Calculated properties

| Crystal | Space group | Case | Method | Result |
|---|---|---|---|---|
| Hf₁₀Ga₃PbSnC₆ | P3m1 | - | r2SCAN | net magnetic moment 0.00 μB/atom |
| Fddd RuGa₂(111) grown on R3̄m NaHF₂(011̄2) | - | - | r2SCAN+rVV10 with HSE06 band edges | valence offset (film less substrate) 6.30 eV; conduction offset (film less substrate) -2.52 eV |
| ScCr2C2 | Fddd | - | r2SCAN | interband ε2 (0.5 eV) 76; interband ε2 (0.75 eV) 41; interband ε2 (1 eV) 34; interband ε2 (1.25 eV) 27; interband ε2 (1.5 eV) 22; interband ε2 (2 eV) 15 |
| mullite-type Bi₂Al₄O₉ | - | Sn substituting for Bi (Sn_Bi) | r2SCAN with HSE06 band edges | emission width at 300 K (hole capture at charge -1) 0.58 eV |